KPt4 in P63/mmc by DFT (r2SCAN) → unit cell volume (20 atoms) 560.6 Å³, volume per atom 28.03 Å³
orthorhombic CoNi3Si8 in Cmmm by DFT-PBEsol → volume of the conventional unit cell 308.9 Å³, number of atoms in the cell 24
tetragonal InGaAlTe4 in I-4 by DFT (r2SCAN) (remark: doubtful: it relaxed to a cell whose proportions differ from the given one's by over 8%) → cell volume V 484.0 Å³, number of atoms in the cell 14
tetragonal ScFePt2 in I4/mmm by DFT (r2SCAN) → volume of the conventional unit cell (Z = 2) 124.2 Å³
hexagonal Y3RhGa3Si2 in P-62m by r2SCAN+SOC → conventional cell volume 171.7 Å³, number of formula units Z 1
monoclinic MgCr2Pd8 in C2/m by DFT (r2SCAN) → volume of the unit cell (22 atoms) 327.8 Å³
NbReCo2P2 in Pmn21 by DFT-PBE → unit cell volume 147.9 Å³, number of formula units Z 2, volume per atom 12.33 Å³
rhombohedral AlCu in R-3m by DFT (LDA) → unit-cell volume (hexagonal axes, Z = 3) 77.57 Å³
Ti6Al2C in Fm-3m by DFT-PBEsol → unit cell volume (36 atoms) 544.0 Å³
rhombohedral yttrium monoaluminate (YAlO3) in R-3 by TM → volume of the conventional unit cell (hexagonal axes, Z = 6) 337.9 Å³
trigonal FrCsAg2Te2 in P-3m1 by DFT-PBEsol → volume of the conventional unit cell 219.6 Å³, number of atoms in the cell 6
galena (PbS) in Fm-3m by r2SCAN+D3 → cell volume V 209.6 Å³, number of atoms in the cell 8, volume per atom 26.20 Å³
4H-tin(IV) sulfide by PET-MAD-S 1.6+D3(BJ) (machine-learned potential) → cell volume V 137.7 Å³, number of atoms in the cell 6
orthorhombic La2Cu3 in Cmcm by DFT (r2SCAN) → unit-cell volume 449.0 Å³, number of atoms in the cell 20
tetragonal PrTiGe in P4/nmm by DFT-PBEsol → cell volume V 126.8 Å³, number of formula units Z 2
cubic MnIrPtAl in F-43m by DFT (LDA) → cell volume (16 atoms) 216.9 Å³
Ni2Cu in I4/mmm by EAM (force field) → unit cell volume (6 atoms) 68.03 Å³
tetragonal KAlTi2O6 in P4/mmm by DFT-PBE → volume of the conventional unit cell (Z = 1) 114.9 Å³, volume per atom 11.49 Å³
tetragonal ZrRh2Pd in P4/mmm by DFT-PBEsol → cell volume V 60.44 Å³, number of atoms in the cell 4, volume per atom 15.11 Å³
orthorhombic Y2Au in Pnma by DFT (r2SCAN) → unit cell volume (Z = 4) 317.3 Å³
rhombohedral Ga2NP in R3m by DFT (LDA) → unit cell volume (hexagonal axes, Z = 3) 183.5 Å³
rhombohedral Bi10Se3 in R-3m by HSE06+D3 → cell volume V (hexagonal axes) 1197 Å³, number of atoms in the cell 39
monoclinic ordered Cs0.5K0.5TlO in Cm by hybrid DFT (HSE06) → cell volume (12 atoms) 326.2 Å³
In8GaBi2 in Immm by DFT (r2SCAN) → volume of the conventional unit cell 608.4 Å³, number of formula units Z 2